- Ir2NiAg2 (R-3m): LDA net moment 0.13 μB/formula unit
- Li3RhO4 (Cmmm): PBEsol+SOC total spin moment 0.00 μB per formula unit
- Cs2Pb2C2O8 (C2/m): r2SCAN magnetic moment per formula unit 0.00 μB
- ZnFe3 (Fm-3m): r2SCAN net magnetic moment 7.89 μB/formula unit
- Ga2MgGeN4 (Cmc21): r2SCAN magnetic moment per formula unit 0.00 μB
- CrAlCl6 (C2): r2SCAN (remark: the magnetic order is undecided) magnetic moment 3.00 μB/formula unit
- Pd12TiHf3 (P4/mmm): r2SCAN net moment 0.00 μB/formula unit
- GaCr3 (P4/mmm): r2SCAN magnetic moment 2.99 μB per formula unit
- P4O3 (Pnma): HSE06+D3 magnetic moment 0.00 μB per formula unit
- Ti3SiN2 (P63/mmc): r2SCAN magnetic moment 0.00 μB per formula unit
- CoBe4CuO6 (P-3m1): r2SCAN+U magnetic moment per formula unit 0.00 μB
- WIn3O6 (R3): r2SCAN+U (remark: the magnetic order is undecided) magnetic moment 0.00 μB per formula unit